Simulation summary

compound; symmetry; case; method; remark; result
Ag4 Fe1 Sc5; P4/mmm; -; r²SCAN-L; -; electronic density of states near the Fermi level (within about 0.2 eV) 0.799 states/eV per atom
B4 Ce1 Co4; P4_2/nmc; -; r2SCAN; -; "max. atomic-sphere spin moment ms 0.83 μB; min E(other magnetic orders) − min E(altermagnetic orders) -72 meV per magnetic atom"
O3 Sc2; -; migration of the Fe interstitial, bixbyite, +3 charge state, unpaired electrons: 5; RPA+ on r²SCAN's orbitals; this method missed its lab check; migration energy for three-dimensional diffusion 1.66 eV
Ni5 Pb1; R32; -; PBEsol; -; net magnetic moment μ 0.08 μB/atom
R-3m LiCoO2(10-14) with a Pm-3m YAg(100) overlayer; -; -; r²SCAN+rVV10; -; "minimum atom–atom distance between film and substrate 2.17 Å; interface dipole (ID) 0.05 eV"
Hf1 N1 Ta1; P4/nmm; -; HSE06; doubtful: it includes the strain energy of another functional's geometry; E_form -1.17 eV per atom
amorphous lanthanum magnesium strontium oxynitride (Mg/(La+Mg+Sr) = 0.12, Sr/(La+Mg+Sr) = 0.08, N/(N+O) = 0.06); -; -; r²SCAN+rVV10; a learned potential made the glass; "Cahill–Pohl κ_min at 300 K 0.68 W/m·K; high-temperature amorphous limit of thermal conductivity (Cahill–Pohl) 0.73 W/m·K; longitudinal speed of sound 4.32 km s⁻¹; transverse acoustic velocity 2.20 km s⁻¹"
C14 WBe2; P6_3/mmc; -; r2SCAN; -; "minimum over directions of the r2SCAN phonon-limited resistivity ρ at 300 K 25.25 μΩ-cm; r2SCAN electrical resistivity anisotropy ratio (max/min) 1.62; phonon-limited resistivity at 77 K from the Ziman formula (r2SCAN) 2.91 μΩ-cm; r2SCAN phonon-limited TCR at 300 K 0.465 % per K; electron transport lifetime τtr at 300 K (Drude model, r2SCAN) 11.8 fs; intraband plasma energy at the r2SCAN level 3.50 eV"
As2 O6 Tl1; P-31m; electron transport; r²SCAN + spin-orbit coupling; -; "Seebeck coefficient (1e+18 cm⁻³ doping, 300 K) -333 uV/K; Seebeck coefficient (1e+19 cm⁻³ doping, 300 K) -152 uV/K; Seebeck coefficient (1e+20 cm⁻³ doping, 300 K) -42 uV/K"
Ba3 O2 S1; P-3m1; -; r2SCAN; -; ΔE(VB1–VB2) 0.00 eV
Cr2 Fe1 O24 P6 Ti3; P1; -; r²SCAN+U shifted to the HSE06 gap; -; "n (λ = 589 nm, E at 47° to b) 1.84; refractive index n for 589 nm light polarised nearly normal to the b–c plane 1.89; principal refractive index at 589 nm (axis inclined 18° to c) 1.91"
Cl1 Mn1 S2 Sb1; C2/m; -; HSE06; -; "theoretical Eg^dir 2.44 eV; theoretical band gap in the presence of spin-orbit coupling 2.23 eV"